Q: What does DFT-r2SCAN give for Al3 La2 Pt4 Sc1 [P-4m2]?
A: The energy width ΔE of the hyperbolic window is 0.00 eV and the average interband dielectric loss factor ε″ over the 800–2500 nm band is 36.

Q: What does DFT-r2SCAN give for Ru1 Y2 Zn3 [R-3m]?
A: The energy width ΔE of the hyperbolic window is 0.00 eV and the average interband dielectric loss factor ε″ over the 800–2500 nm band is 35.

Task: estimate the DFT-r2SCAN result for Co2 Ge1 Si1 Y1 [I4mm].
Answer: energy width ΔE of the hyperbolic window 0.00 eV and average interband dielectric loss factor ε″ over the 800–2500 nm band 29

Q: What does DFT-r2SCAN give for Au3 Ga1 Zn4 [P4/mmm]?
A: The energy width ΔE of the hyperbolic window is 0.00 eV and the average interband dielectric loss factor ε″ over the 800–2500 nm band is 56.

Task: estimate the DFT-r2SCAN result for YScCTe [P63mc].
Answer: energy width ΔE of the hyperbolic window 0.00 eV and average interband dielectric loss factor ε″ over the 800–2500 nm band 5.4

Task: estimate the r²SCAN+U result for Ce1 O6 Sr1 Ti2 [I-42m].
Answer: energy width ΔE of the hyperbolic window 0.00 eV and average interband dielectric loss factor ε″ over the 800–2500 nm band 1.0

Task: estimate the DFT-r2SCAN result for Ag2 Mg9 Sr1 [I41/amd].
Answer: energy width ΔE of the hyperbolic window 0.00 eV and average interband dielectric loss factor ε″ over the 800–2500 nm band 56

Q: What does DFT-r2SCAN give for Mg5 Rh6 Sc1 [Cmmm]?
A: The energy width ΔE of the hyperbolic window is 0.00 eV and the average interband dielectric loss factor ε″ over the 800–2500 nm band is 22.

Task: estimate the DFT-r2SCAN result for Cu2 La3 [P4/mbm].
Answer: energy width ΔE of the hyperbolic window 0.00 eV and average interband dielectric loss factor ε″ over the 800–2500 nm band 59

Q: What does DFT-r2SCAN give for Au1 P2 [Cmmm]?
A: The energy width ΔE of the hyperbolic window is 0.00 eV and the average interband dielectric loss factor ε″ over the 800–2500 nm band is 9.5.

Q: What does DFT-r2SCAN give for Al1 Ni9 Sc2 [P4/mmm]?
A: The energy width ΔE of the hyperbolic window is 0.00 eV and the average interband dielectric loss factor ε″ over the 800–2500 nm band is 38.

Q: What does DFT-r2SCAN give for Ba5 Ca1 Mg6 [Immm]?
A: The energy width ΔE of the hyperbolic window is 0.00 eV and the average interband dielectric loss factor ε″ over the 800–2500 nm band is 23.